First-principles data

[r2SCAN] As2 Li4 O7 (No. 2), T = 300 K: lattice thermal conductivity along the a axis within a single 100 nm grain = 4.5 W/mK, phonon thermal conductivity in the b direction inside one 100 nm grain = 4.4 W/mK, lattice thermal conductivity along the c axis within a single 100 nm grain = 4.0 W/mK
[r2SCAN] S5 Sr2 Te1 Zn1 (No. 36): Zn–S nearest-neighbor distance = 2.27 angstrom, Te–S nearest-neighbor distance = 2.48 angstrom, Sr–S nearest-neighbor distance = 2.93 angstrom